Simulation summary

Compound, Space group, Case, Method, Result
Nb3VSn2, No. 38, -, DFT (r2SCAN), lowest zone-center optical phonon frequency (negative if imaginary) 104.5 cm⁻¹
Ag5AlF8, No. 12, -, DFT (LDA), computed VBM–CBM gap 0.4 eV
CaLaTh2N4, No. 10, -, DFT (r2SCAN), mass per unit volume 8.34 g cm⁻³; decomposition energy (negative if stable) 26 meV/atom; atomisation energy per atom 6.27 eV per atom; D(EF) 0.22 per eV per atom
YMoN3, No. 11, at T = 300 K, DFT (r2SCAN), median group velocity of heat-carrying phonons along the direction of lowest thermal conductivity 2.4 km/s; median lifetime of the phonons responsible for heat conduction along the hardest heat-flow direction 26 ps